When BaPdZn11 (#12) is calculated with r2SCAN meta-GGA, the states at the Fermi level per eV per atom of its element (Ba 5d) is 1.28, the states at the Fermi level per eV per atom of its element (Pd 4d) is 0.27 and the states at the Fermi level per eV per atom of its element (Zn 3d) is 0.008.
When CsYbGaS3 (#63) is calculated with r²SCAN+rVV10, the states at the Fermi level per eV per atom of its element (Yb 5d) is 0.042, the states at the Fermi level per eV per atom of its element (Yb 4f) is 2.76, the states at the Fermi level per eV per atom of its element (Ga 4s) is 0.14, the states at the Fermi level per eV per atom of its element (Ga 4p) is 0.090 and the states at the Fermi level per eV per atom of its element (S 3p) is 0.048.
When PuAlSiH (#187) is calculated with r2SCAN meta-GGA, the states at the Fermi level per eV per atom of its element (Pu 6d) is 0.046, the states at the Fermi level per eV per atom of its element (Pu 5f) is 0.20, the states at the Fermi level per eV per atom of its element (Al 3p) is 0.019, the states at the Fermi level per eV per atom of its element (Si 3p) is 0.011 and the states at the Fermi level per eV per atom of its element (H 1s) is 0.002.
We ran r2SCAN meta-GGA on La2AuSi (P21/m) and found that its states at the Fermi level per eV per atom of its element (La 5d) is 1.50, its states at the Fermi level per eV per atom of its element (La 4f) is 0.12, its states at the Fermi level per eV per atom of its element (Au 5d) is 0.10 and its states at the Fermi level per eV per atom of its element (Si 3p) is 0.43.
When Co6AuP4 (#187) is calculated with r2SCAN meta-GGA, the states at the Fermi level per eV per atom of its element (Co 3d) is 0.39, the states at the Fermi level per eV per atom of its element (Au 5d) is 0.032 and the states at the Fermi level per eV per atom of its element (P 3p) is 0.089.
When Sc3PtCu2In3 (#189) is calculated with r2SCAN meta-GGA, the states at the Fermi level per eV per atom of its element (Sc 3d) is 0.82, the states at the Fermi level per eV per atom of its element (Pt 5d) is 0.15, the states at the Fermi level per eV per atom of its element (Cu 3d) is 0.082, the states at the Fermi level per eV per atom of its element (In 5s) is 0.019 and the states at the Fermi level per eV per atom of its element (In 5p) is 0.37.
When Sr2CaRh2 (#71) is calculated with r2SCAN meta-GGA, the states at the Fermi level per eV per atom of its element (Sr 4d) is 0.33, the states at the Fermi level per eV per atom of its element (Ca 3d) is 0.20 and the states at the Fermi level per eV per atom of its element (Rh 4d) is 0.37.
We ran r²SCAN+U on double perovskite Sr2FeIrO6 (C2/m) and found that its states at the Fermi level per eV per atom of its element (Sr 4d) is 0.032, its states at the Fermi level per eV per atom of its element (Fe 3d) is 0.17, its states at the Fermi level per eV per atom of its element (Ir 5d) is 1.13 and its states at the Fermi level per eV per atom of its element (O 2p) is 0.14.
When Hf3S (Cmcm) is calculated with r2SCAN meta-GGA, the states at the Fermi level per eV per atom of its element (Hf 5d) is 0.72 and the states at the Fermi level per eV per atom of its element (S 3p) is 0.043.
We ran r2SCAN meta-GGA on NiSbAs (#31) and found that its states at the Fermi level per eV per atom of its element (Ni 3d) is 0.47, its states at the Fermi level per eV per atom of its element (Sb 5s) is 0.066, its states at the Fermi level per eV per atom of its element (Sb 5p) is 0.28, its states at the Fermi level per eV per atom of its element (As 4s) is 0.061 and its states at the Fermi level per eV per atom of its element (As 4p) is 0.32.
We ran r2SCAN meta-GGA on Ba3AuIn3Ge2 (#189) and found that its states at the Fermi level per eV per atom of its element (Ba 5d) is 0.28, its states at the Fermi level per eV per atom of its element (Au 5d) is 0.070, its states at the Fermi level per eV per atom of its element (In 5s) is 0.074, its states at the Fermi level per eV per atom of its element (In 5p) is 0.31, its states at the Fermi level per eV per atom of its element (Ge 4s) is 0.019 and its states at the Fermi level per eV per atom of its element (Ge 4p) is 0.39.
We ran r2SCAN meta-GGA on TmMn4Al8 (#139) and found that its states at the Fermi level per eV per atom of its element (Tm 5d) is 0.27, its states at the Fermi level per eV per atom of its element (Mn 3d) is 0.49 and its states at the Fermi level per eV per atom of its element (Al 3p) is 0.11.
When LaRu2Zn2B (#123) is calculated with r2SCAN meta-GGA, the states at the Fermi level per eV per atom of its element (La 5d) is 0.38, the states at the Fermi level per eV per atom of its element (La 4f) is 0.078, the states at the Fermi level per eV per atom of its element (Ru 4d) is 0.77, the states at the Fermi level per eV per atom of its element (Zn 3d) is 0.016 and the states at the Fermi level per eV per atom of its element (B 2p) is 0.12.
When ZrNi4Cu (#216) is calculated with r2SCAN meta-GGA, the states at the Fermi level per eV per atom of its element (Zr 4d) is 0.25, the states at the Fermi level per eV per atom of its element (Ni 3d) is 0.71 and the states at the Fermi level per eV per atom of its element (Cu 3d) is 0.054.
When Pd7InBi2As2 (C2/m) is calculated with r2SCAN meta-GGA, the states at the Fermi level per eV per atom of its element (Pd 4d) is 0.22, the states at the Fermi level per eV per atom of its element (In 5s) is 0.091, the states at the Fermi level per eV per atom of its element (In 5p) is 0.24, the states at the Fermi level per eV per atom of its element (Bi 6s) is 0.031, the states at the Fermi level per eV per atom of its element (Bi 6p) is 0.70 and the states at the Fermi level per eV per atom of its element (As 4s) is 0.053.
When TiTa2Al2 (#127) is calculated with r2SCAN meta-GGA, the states at the Fermi level per eV per atom of its element (Ti 3d) is 0.87, the states at the Fermi level per eV per atom of its element (Ta 5d) is 0.80 and the states at the Fermi level per eV per atom of its element (Al 3p) is 0.073.
When TaSb2 (#12) is calculated with r2SCAN meta-GGA, the states at the Fermi level per eV per atom of its element (Ta 5d) is 0.22, the states at the Fermi level per eV per atom of its element (Sb 5s) is 0.007 and the states at the Fermi level per eV per atom of its element (Sb 5p) is 0.050.
We ran r2SCAN meta-GGA on Mn3Pd3Au2 (#47) and found that its states at the Fermi level per eV per atom of its element (Mn 3d) is 0.12, its states at the Fermi level per eV per atom of its element (Pd 4d) is 0.092 and its states at the Fermi level per eV per atom of its element (Au 5d) is 0.041.
When TlAg2F6 (#14) is calculated with r2SCAN meta-GGA, the states at the Fermi level per eV per atom of its element (Tl 6s) is 0.005, the states at the Fermi level per eV per atom of its element (Tl 6p) is 0.013, the states at the Fermi level per eV per atom of its element (Ag 4d) is 0.70 and the states at the Fermi level per eV per atom of its element (F 2p) is 0.10.
When Pa4VO10 (#166) is calculated with r2SCAN meta-GGA, the states at the Fermi level per eV per atom of its element (Pa 6d) is 0.19, the states at the Fermi level per eV per atom of its element (Pa 5f) is 1.63, the states at the Fermi level per eV per atom of its element (V 3d) is 1.21 and the states at the Fermi level per eV per atom of its element (O 2p) is 0.036.
We ran r2SCAN meta-GGA on MgTiNiZn (#216) and found that its states at the Fermi level per eV per atom of its element (Ti 3d) is 1.36, its states at the Fermi level per eV per atom of its element (Ni 3d) is 0.46 and its states at the Fermi level per eV per atom of its element (Zn 3d) is 0.020.
When Li8Nd7Ge10 (Cmmm) is calculated with r2SCAN meta-GGA, the states at the Fermi level per eV per atom of its element (Nd 5d) is 0.24, the states at the Fermi level per eV per atom of its element (Ge 4s) is 0.007 and the states at the Fermi level per eV per atom of its element (Ge 4p) is 0.18.
We ran r2SCAN meta-GGA on Y6Al2C (#225) and found that its states at the Fermi level per eV per atom of its element (Y 4d) is 1.06, its states at the Fermi level per eV per atom of its element (Al 3p) is 0.051 and its states at the Fermi level per eV per atom of its element (C 2p) is 0.012.
We ran r2SCAN meta-GGA on LaAuSn (P63mc) and found that its states at the Fermi level per eV per atom of its element (La 5d) is 0.21, its states at the Fermi level per eV per atom of its element (La 4f) is 0.021, its states at the Fermi level per eV per atom of its element (Au 5d) is 0.016, its states at the Fermi level per eV per atom of its element (Sn 5s) is 0.003 and its states at the Fermi level per eV per atom of its element (Sn 5p) is 0.049.
We ran r2SCAN meta-GGA on Ni8RhPt2 (#12) and found that its states at the Fermi level per eV per atom of its element (Ni 3d) is 1.18, its states at the Fermi level per eV per atom of its element (Rh 4d) is 0.84 and its states at the Fermi level per eV per atom of its element (Pt 5d) is 0.50.
When La3Mg3TlIn2 (P-62m) is calculated with r2SCAN meta-GGA, the states at the Fermi level per eV per atom of its element (La 5d) is 0.22, the states at the Fermi level per eV per atom of its element (La 4f) is 0.024, the states at the Fermi level per eV per atom of its element (Tl 6s) is 0.001, the states at the Fermi level per eV per atom of its element (Tl 6p) is 0.077, the states at the Fermi level per eV per atom of its element (In 5s) is 0.001 and the states at the Fermi level per eV per atom of its element (In 5p) is 0.12.
We ran r2SCAN meta-GGA on Zr2IrZn (#11) and found that its states at the Fermi level per eV per atom of its element (Zr 4d) is 0.55, its states at the Fermi level per eV per atom of its element (Ir 5d) is 0.17 and its states at the Fermi level per eV per atom of its element (Zn 3d) is 0.013.
When CaCm(PO4)2 (#2) is calculated with r2SCAN meta-GGA, the states at the Fermi level per eV per atom of its element (Ca 3d) is 0.033, the states at the Fermi level per eV per atom of its element (Cm 6d) is 0.046, the states at the Fermi level per eV per atom of its element (Cm 5f) is 0.86, the states at the Fermi level per eV per atom of its element (P 3p) is 0.005 and the states at the Fermi level per eV per atom of its element (O 2p) is 0.49.
When Ni5Ge (#67) is calculated with r2SCAN meta-GGA, the states at the Fermi level per eV per atom of its element (Ni 3d) is 1.03, the states at the Fermi level per eV per atom of its element (Ge 4s) is 0.052 and the states at the Fermi level per eV per atom of its element (Ge 4p) is 0.18.
When ScRu2Sn2 (#59) is calculated with r2SCAN meta-GGA, the states at the Fermi level per eV per atom of its element (Sc 3d) is 0.46, the states at the Fermi level per eV per atom of its element (Ru 4d) is 0.62, the states at the Fermi level per eV per atom of its element (Sn 5s) is 0.053 and the states at the Fermi level per eV per atom of its element (Sn 5p) is 0.39.
When Sc2Co2Ga (#71) is calculated with r2SCAN meta-GGA, the states at the Fermi level per eV per atom of its element (Sc 3d) is 0.51, the states at the Fermi level per eV per atom of its element (Co 3d) is 0.48, the states at the Fermi level per eV per atom of its element (Ga 4s) is 0.023 and the states at the Fermi level per eV per atom of its element (Ga 4p) is 0.49.
We ran r2SCAN meta-GGA on PrB4 (#127) and found that its states at the Fermi level per eV per atom of its element (Pr 5d) is 0.21 and its states at the Fermi level per eV per atom of its element (B 2p) is 0.054.